{"compound": "Ba₃ZrTi₂O₉", "space_group": "Pmm2", "system": "3 GPa", "method": "r2SCAN", "electron effective mass m* [m₀]": 0.82}
{"compound": "Zr₃NiPdPtAl₃", "space_group": "P-6", "method": "r2SCAN", "remark": "metallic, and in good metals electrons carry most of the heat", "B/G ratio": 2.08, "longitudinal acoustic velocity [km s⁻¹]": 5.72, "vt [km s⁻¹]": 3.10, "average speed of sound [km s⁻¹]": 3.46, "Debye temperature (ΘD) [K]": 399, "minimum lattice thermal conductivity κ_min [W/(m K)]": 1.0}
{"compound": "manganese hexafluorozirconate (MnZrF₆)", "space_group": "R-3", "method": "r2SCAN+U", "avg. spin mag. moment per Mn (own + induced) [μB]": 5}
{"compound": "CuBSe₂(110) with an YZn(110) overlayer", "method": "r2SCAN+rVV10", "remark": "this method failed a lab check: work of separation", "work of separation [J/m2]": 1.86}
{"compound": "ScFe4Ga4Al4", "space_group": "I4/mmm", "method": "PBEsol", "plasma frequency of the majority-spin carriers [eV]": 2.7, "majority-spin DOS at EF [per eV per atom]": 0.17, "EPC constant λ (majority spin)": 0.27, "electron–phonon transport coupling constant λtr for majority-spin carriers": 0.26, "ħω_p (minority spin) [eV]": 2.5, "N(EF) for minority spin [per eV per atom]": 0.35}
{"compound": "CmPt₂", "space_group": "Fd-3m", "system": "(1 1 1) surface, terminated by Cm over Pt", "method": "r2SCAN", "WF [eV]": 3.7}
{"compound": "monoclinic rhenium dioxide", "space_group": "P2₁/c", "method": "r2SCAN", "Re-site μ_spin magnitude (incl. SOC) [μB]": 0.65}
{"compound": "fluorite hafnia", "expt.": "HfO2 (phase not stated): cohesive energy = 7.815 eV per atom (heats of formation)", "method": "r2SCAN", "cohesive energy with SOC [eV per atom]": 7.62}
{"compound": "C₂₄H₃₆N₂NiO₈", "space_group": "P1", "method": "r2SCAN+rVV10", "distance to the convex hull [meV/atom]": 135, "cohesive energy [eV per atom]": 4.65, "mass density [g/cc]": 1.47}
{"compound": "KYLuF7", "space_group": "Amm2", "method": "PBEsol", "wavenumber of the lowest-lying optical phonon at the Brillouin zone centre (negative if imaginary) [cm⁻¹]": 11.67, "average high-frequency dielectric constant": 2.196, "polarization-averaged long-wavelength refractive index": 1.482}
{"compound": "zinc blende ZnS", "space_group": "F-43m", "system": "substitutional P on the S site (PS)", "method": "HSE06", "luminescence band width at 300 K for capture of an electron by the defect with charge 0 [eV]": 0.39}
{"compound": "V₃CrIr₄", "space_group": "Cmmm", "method": "r2SCAN", "logarithmic volume derivative of the magnetic moment": 3.70, "bulk modulus under hydrostatic loading [GPa]": 259}
{"compound": "BaPt₃", "space_group": "R-3m", "system": "uniaxial [11-20] strain of -3%", "method": "PBEsol", "wavenumber of the lowest-lying optical phonon at the Brillouin zone centre (negative if imaginary) [cm⁻¹]": 30.86}
{"compound": "CsCl-type ruthenium aluminide", "system": "uniaxial [111] strain of -3%", "method": "r2SCAN", "remark": "without LO-TO splitting", "ω_max(Γ) [cm⁻¹]": 370}
{"compound": "HgPuH₂Cl₈", "space_group": "P-1", "method": "r2SCAN+rVV10", "distance to the convex hull [meV/atom]": 44, "cohesive energy [eV per atom]": 2.91, "mass density [g/cc]": 4.03, "spin-orbit-corrected formation energy per atom [eV per atom]": -1.282}
{"compound": "SrPdCu", "space_group": "Imma", "method": "r2SCAN", "elastic stiffness constant C44 [GPa]": 29.2, "elastic stiffness constant C55 [GPa]": 37.4, "elastic stiffness constant C66 [GPa]": 20.8}